At the r2SCAN+rVV10 level, NaSbSe2 (C2/c, #15) shows a magnetic moment of 0.00 μB per formula unit.
At the r2SCAN+rVV10 level, Ca2BiI (P-6m2, #187) shows a magnetic moment of 0.00 μB per formula unit.
At the r2SCAN level, Ac2MgO4 (Cmce, #64) shows a magnetic moment of 0.00 μB per formula unit.
At the r2SCAN level, HfVGe (P4/nmm, #129) shows a magnetic moment of 0.00 μB per formula unit.